DFT results

Formula & Space group & Theory & Hull distance [meV/atom] & Crystal binding energy relative to isolated atoms [eV per atom] & Density of states at the Fermi level [per eV per atom] & γ_band [mJ/(mol K²)] & Mass per unit volume [g/cc] & Formation energy E_f calculated with spin–orbit coupling (SOC) [eV per atom] \\
\hline
MgAg6Sb & P4/mmm & DFT-r2SCAN & 85 & 2.71 & 0.32 & 6.00 & 8.93 & -0.022 \\
MoFe3Pt4 & Pmma & DFT-r2SCAN & 48 & 5.59 & 0.48 & 9.04 & 15.19 & -0.285 \\